We ran Boltzmann equation in r²SCAN+rVV10 on Cd1 O3 Te1 (No. 61) (temperature: 300) and found that its mean lattice thermal conductivity at 300 K by the Boltzmann equation in r2SCAN is 1.14 W/(m K), its lattice thermal conductivity in its worst direction at 300 K by the Boltzmann equation in r2SCAN is 0.71 W/(m K), its ratio of the best direction's lattice thermal conductivity to the worst's at 300 K by the Boltzmann equation in r2SCAN is 1.96, its mean width of the phonons, as a share of their frequency, in r2SCAN with dispersion forces at 300 K is 4.3 % and its share of the lattice thermal conductivity that is tunnelling between modes in r2SCAN with dispersion forces at 300 K is 28 %.
When Ba2 Cd1 Te3 (No. 62) (temperature: 300) is calculated with Boltzmann equation in r²SCAN+rVV10, the mean lattice thermal conductivity at 300 K by the Boltzmann equation in r2SCAN is 1.03 W/(m K), the lattice thermal conductivity in its worst direction at 300 K by the Boltzmann equation in r2SCAN is 0.78 W/(m K), the ratio of the best direction's lattice thermal conductivity to the worst's at 300 K by the Boltzmann equation in r2SCAN is 1.75, the mean width of the phonons, as a share of their frequency, in r2SCAN with dispersion forces at 300 K is 2.1 % and the share of the lattice thermal conductivity that is tunnelling between modes in r2SCAN with dispersion forces at 300 K is 14 %.
When CaSn4Te5 (R-3m) (temperature: 300) is calculated with Boltzmann equation in r²SCAN+rVV10, the mean lattice thermal conductivity at 300 K by the Boltzmann equation in r2SCAN is 1.09 W/(m K), the lattice thermal conductivity in its worst direction at 300 K by the Boltzmann equation in r2SCAN is 0.98 W/(m K), the ratio of the best direction's lattice thermal conductivity to the worst's at 300 K by the Boltzmann equation in r2SCAN is 1.17, the mean width of the phonons, as a share of their frequency, at 300 K by the Boltzmann equation in r2SCAN is 4.35 % and the share of the lattice thermal conductivity that is tunnelling between modes at 300 K by the Boltzmann equation in r2SCAN is 32.12 %.
We ran Boltzmann equation in r²SCAN+rVV10 on Se1 Si1 (No. 14) (temperature: 300) and found that its mean lattice thermal conductivity at 300 K by the Boltzmann equation in r2SCAN is 8.60 W/(m K), its lattice thermal conductivity in its worst direction at 300 K by the Boltzmann equation in r2SCAN is 1.01 W/(m K), its ratio of the best direction's lattice thermal conductivity to the worst's at 300 K by the Boltzmann equation in r2SCAN is 14.71, its mean width of the phonons, as a share of their frequency, at 300 K by the Boltzmann equation in r2SCAN is 1.06 % and its share of the lattice thermal conductivity that is tunnelling between modes at 300 K by the Boltzmann equation in r2SCAN is 1.19 %.
We ran Boltzmann equation in r²SCAN on Ge2ON2 (Cmc21) (temperature: 300, grain: 20) and found that its mean lattice thermal conductivity at 300 K by the Boltzmann equation in r2SCAN is 42.17 W/(m K), its lattice thermal conductivity in its worst direction at 300 K by the Boltzmann equation in r2SCAN is 31.50 W/(m K), its ratio of the best direction's lattice thermal conductivity to the worst's at 300 K by the Boltzmann equation in r2SCAN is 1.58, its mean width of the phonons, as a share of their frequency, at 300 K by the Boltzmann equation in r2SCAN is 0.63 %, its share of the lattice thermal conductivity that is tunnelling between modes at 300 K by the Boltzmann equation in r2SCAN is 0.43 % and its mean lattice thermal conductivity in r2SCAN at 300 K in grains of 20 nm is 7.54 W/(m K).
When Ge2 Li2 O5 (No. 44) (temperature: 300) is calculated with Boltzmann equation in r²SCAN, the mean lattice thermal conductivity at 300 K by the Boltzmann equation in r2SCAN is 26.87 W/(m K), the lattice thermal conductivity in r2SCAN at 300 K in the worst direction is 8.33 W/(m K), the ratio of the lattice thermal conductivity in r2SCAN at 300 K in the best direction to that in the worst is 7.2, the mean width of the phonons, as a share of their frequency, in r2SCAN at 300 K is 1.0 % and the share of the lattice thermal conductivity that is tunnelling between modes at 300 K by the Boltzmann equation in r2SCAN is 0.87 %.
When ScGa3O5 (C2/m) (temperature: 300) is calculated with Boltzmann equation in r²SCAN, the mean lattice thermal conductivity at 300 K by the Boltzmann equation in r2SCAN is 16.41 W/(m K), the lattice thermal conductivity in r2SCAN at 300 K in the worst direction is 7.48 W/(m K), the ratio of the lattice thermal conductivity in r2SCAN at 300 K in the best direction to that in the worst is 4.1, the mean width of the phonons, as a share of their frequency, in r2SCAN at 300 K is 1.0 % and the share of the lattice thermal conductivity that is tunnelling between modes at 300 K by the Boltzmann equation in r2SCAN is 1.72 %.
We ran Boltzmann equation in r²SCAN+rVV10 on CsMgP (P4/nmm) (temperature: 300) and found that its mean lattice thermal conductivity at 300 K by the Boltzmann equation in r2SCAN is 3.53 W/(m K), its lattice thermal conductivity in its worst direction at 300 K by the Boltzmann equation in r2SCAN is 1.51 W/(m K), its ratio of the best direction's lattice thermal conductivity to the worst's at 300 K by the Boltzmann equation in r2SCAN is 3.01, its mean width of the phonons, as a share of their frequency, at 300 K by the Boltzmann equation in r2SCAN is 1.52 % and its share of the lattice thermal conductivity that is tunnelling between modes at 300 K by the Boltzmann equation in r2SCAN is 1.86 %.